crystal & space group & method & Fermi-level band narrowing in r2SCAN-based single-shot GW [%] & occupied bandwidth from G₀W₀ on top of r²SCAN [eV] & quasiparticle residue Z$_{F}$ at the Fermi surface in G₀W₀ starting from r2SCAN \\
\hline
C49 HfSi2 & Cmcm & G0W0@r2SCAN & 1 & 13.18 & 0.742 \\